compound	symmetry	case	functional	remark	result
Gd2ReB6	Pbam	-	r²SCAN	-	magnetisation μ_0M 1.63 T; spin polarisation P(E_F) -1 %
Ta22Zr7.7O70.3 glass	-	-	r²SCAN+rVV10	a learned potential made the glass	Cahill minimum lattice thermal conductivity at room temperature 0.83 W/(m·K); Cahill–Pohl κ_min in the high-temperature limit 0.90 W/(m·K); v_L 4.37 km/s; shear wave velocity 2.36 km/s
Ca2Cu7Al3	P2/m	-	r²SCAN	-	L* (CIELAB colour) 84; a* 2; yellowness (b*) 20; chroma in the CIE L*a*b* colour space 20
Pt6ZnSb	P4/mmm	biaxial ε_∥ = -1.2%, (001) plane	GGA-PBEsol	-	electronic density of states near the Fermi level (within about 0.2 eV) 0.518 states/eV per atom; strain energy 4.003 meV/atom; mean in-plane stress (negative in compression) -3.518 GPa
KCoUN3	P21/m	-	r²SCAN	-	absolute local spin moment on Co including SOC 1.59 Bohr magnetons
Cd2SeS	P-4m2	-	r²SCAN+rVV10	-	average Cd vibrational frequency ω_av 99 cm-1; average Se vibrational frequency ω_av 151 cm-1; average S vibrational frequency ω_av 245 cm-1
phosphorus tetroxide	C2/c	-	r²SCAN + SOC	-	energy separation of the spin-split valence bands 0.00 meV; spin-splitting coefficient α_VB 0.00 eV Å; spin splitting Δ_CB 0.00 meV; spin-splitting parameter α of the conduction band 0.00 eV Å
AuZr6N4	Cmcm	-	r²SCAN	-	minimum zirconium–nitrogen bond distance d_min 2.20 angstrom; minimum gold–zirconium bond distance d_min 2.76 angstrom
NbTiMo4	Cmmm	-	GGA-PBEsol	-	bulk elastic modulus 229 GPa
Ba3CaF8	I4/mmm	-	HSE06	-	theoretical band-gap energy 8.51 eV
Ca3NiZn2	Pnma	-	r²SCAN	-	Ca 3d partial density of states at the Fermi level per eV per Ca atom 0.55; Ni 3d partial density of states at the Fermi level per eV per Ni atom 0.47; Zn 3d partial density of states at the Fermi level per eV per Zn atom 0.007
YPSe3S	P-1	-	r²SCAN+rVV10	-	11 component of the elastic stiffness tensor in Voigt notation 72.2 GPa; 12 component of the elastic stiffness tensor in Voigt notation 13.9 GPa; 13 component of the elastic stiffness tensor in Voigt notation 14.5 GPa; 22 component of the elastic stiffness tensor in Voigt notation 62.0 GPa; 23 component of the elastic stiffness tensor in Voigt notation 11.8 GPa; 33 component of the elastic stiffness tensor in Voigt notation 25.1 GPa